DFT results

formula; symmetry; method; result
InGaSe2; P63mc; rev-vdW-DF2; "unit cell volume 219.4 Å³; number of formula units Z 2"
ordered Sn0.25Ge0.25Si0.5O2; Pm; PBEsol+D3(BJ); "unit cell volume (12 atoms) 111.8 Å³; volume per atom 9.314 Å³"
Y2Sc3Se6; C2/m; r2SCAN; conventional cell volume (22 atoms) 516.8 Å³
Ni4AuCuSn2; Amm2; SevenNet-l3i5 (machine-learned potential); "conventional cell volume (Z = 2) 227.7 Å³; volume per atom 14.23 Å³"
SrPtZn; P-62m; PBEsol; "conventional cell volume (Z = 3) 190.5 Å³; volume per atom 21.17 Å³"
Ag2ZnSnS3Se; P1; PBEsol; cell volume V (8 atoms) 184.3 Å³
Mn2Co2RhSb; P4mm; r2SCAN; unit cell volume (Z = 2) 162.0 Å³
MgZnO2; P4/mmm; PBEsol; "cell volume 39.07 Å³; number of atoms in the cell 4; volume per atom 9.766 Å³"
ZrMnRhGe; F-43m; HSE06; "conventional cell volume (16 atoms) 233.2 Å³; volume per atom 14.58 Å³"
niobium(IV) selenide; P6_3/mmc; PBE+D3(BJ); "volume of the conventional unit cell 123.6 Å³; number of atoms in the cell 6; volume per atom 20.59 Å³"
Mo3InSe3; P6_3/m; LDA; cell volume V (Z = 2) 287.3 Å³
IrCu2Ga; P4/mmm; SCAN; cell volume V (4 atoms) 50.32 Å³